Simulation summary

PBE+D3(BJ) predicts that a freestanding sheet of rhombohedral BiSbTe3 in R3m, #160 (2-layer) has a cleavage energy of 0.5 J/m^2. rev-vdW-DF2 predicts that a freestanding sheet of monoclinic PdNb2S6 in C2/m, #12 (2-layer) has a cleavage energy of 0.4 J/m^2. SevenNet-l3i5+D3(BJ) (machine-learned potential) gives a sheet of β-GaSe in P63/mmc (3 layers) a cleavage energy of 0.3 J/m^2. SevenNet-l3i5+D3(BJ) (machine-learned potential) predicts that a freestanding sheet of monoclinic InScTe3 in Cm, #8 (2-layer) has a cleavage energy of 0.4 J/m^2. DFT (LDA) predicts that a sheet of 3R-MoTe2 in R3m (1 layer) has a cleavage energy of 0.2 J/m^2. rVV10 gives a freestanding sheet of rhombohedral BiSbSe2Te in R3m, #160 (number of layers: 1) a cleavage energy of 0.4 J/m^2. PBE+D3(BJ) predicts that a freestanding sheet of tetragonal In2SbBi in P4mm, #99 (4-layer) has a cleavage energy of 0.9 J/m^2. PBE+D3(BJ) gives a freestanding sheet of rhombohedral TaS2 (tantalum(IV) sulfide) in R-3m, #166 (2-layer) a cleavage energy of 0.6 J/m^2. DFT (LDA) gives a freestanding sheet of rhombohedral PbCdTe2 in R3m, #160 (number of layers: 1) a cleavage energy of 0.2 J/m^2. PBE+D3(BJ) gives a freestanding sheet of monoclinic HfPtS4 in P2/m, #10 (2-layer) a cleavage energy of 0.3 J/m^2. vdW-DF-C09 gives a sheet of TaSnSe4 in P2/m (2 layers) a cleavage energy of 0.4 J/m^2. PET-OMat-S+D3(BJ) (machine-learned potential) gives a freestanding sheet of monoclinic ZrSnS2Se2 in Pm, #6 (3-layer) a cleavage energy of 0.4 J/m^2. PBE+D3(BJ) predicts that a freestanding sheet of rhombohedral InTe (indium monotelluride) in R3m, #160 (3-layer) has a cleavage energy of 0.3 J/m^2. PBE+D2 gives a freestanding sheet of trigonal MoSeTe in P-3m1, #164 (2-layer) a cleavage energy of 0.5 J/m^2. PET-OMat-S+D3(BJ) (machine-learned potential) gives a freestanding sheet of 1T-hafnium disulphide (3-layer) a cleavage energy of 0.4 J/m^2. PET-OMAD-S+D3(BJ) (machine-learned potential) predicts that a sheet of In2TeSe in R3m (1 layer) has a cleavage energy of 0.5 J/m^2. rev-vdW-DF2 gives a freestanding sheet of beta-vanadium(V) oxide (2-layer) a cleavage energy of 0.3 J/m^2. PBE+D3(BJ) gives a sheet of TaNbS4 in Cm (2 layers) a cleavage energy of 0.6 J/m^2. SevenNet-l3i5+D3(BJ) (machine-learned potential) gives a sheet of GeP in C2/m (1 layer) a cleavage energy of 0.5 J/m^2. optB88-vdW gives a freestanding sheet of orthorhombic FeOCl (ferric oxychloride) in Pmmn, #59 (2-layer) (remark: not the ground state) a cleavage energy of 0.3 J/m^2. PBE+D3(BJ) gives a sheet of CuSnO2 in P4mm (3 layers) a cleavage energy of 0.4 J/m^2. PBE+D3(BJ) predicts that a freestanding sheet of monoclinic Hf2PS2Cl in Pm, #6 (2-layer) has a cleavage energy of 0.4 J/m^2. PBE+D3(BJ) gives a freestanding sheet of epsilon-indium monoselenide in P-6m2, #187 (2-layer) a cleavage energy of 0.3 J/m^2. PBE+D3(BJ) predicts that a freestanding sheet of trigonal MoSSe in P-3m1, #164 (number of layers: 1) has a cleavage energy of 0.5 J/m^2. optB88-vdW gives a freestanding sheet of orthorhombic ordered W0.5Mo0.5Se2 in Pmma, #51 (4-layer) a cleavage energy of 0.4 J/m^2. PBE+D3(BJ) predicts that a sheet of InSbTe3 in R3m (1 layer) has a cleavage energy of 0.5 J/m^2. PET-MAD-S 1.6+D3(BJ) (machine-learned potential) gives a freestanding sheet of monoclinic ordered W0.5Mo0.5S1.5Se0.5 in Pm, #6 (number of layers: 1) a cleavage energy of 0.5 J/m^2. PBE+D3(BJ) gives a sheet of BiSbSTe2 in R3m (2 layers) a cleavage energy of 0.5 J/m^2. rev-vdW-DF2 gives a freestanding sheet of monoclinic ordered GeS0.5Se0.25Te0.25 in Pm, #6 (number of layers: 1) a cleavage energy of 0.5 J/m^2. PBEsol+D3(BJ) predicts that a freestanding sheet of monoclinic ordered SnS1.5Se0.5 in Pm, #6 (4-layer) (remark: doubtful: it includes the strain energy of another functional's geometry) has a cleavage energy of 0.6 J/m^2. optB88-vdW gives a freestanding sheet of 2H-tungsten disulphide (4-layer) a cleavage energy of 0.5 J/m^2. r2SCAN+rVV10 predicts that a freestanding sheet of 2H-tungsten telluride in P6_3/mmc, #194 (number of layers: 1) has a cleavage energy of 0.4 J/m^2.